| Crystal | Space group | Functional | Interlayer slip barrier per unit area [meV Å⁻²] | Interlayer sliding barrier (at the harder gap if there are two) [meV Å⁻²] |
|---|---|---|---|---|
| Ca1 N1 Sr1 | #12 | vdW-DF-cx | 1.56 | 1.56 |
| Bi3Te4 | R-3m | r2SCAN+D4 | 3.97 | 3.97 |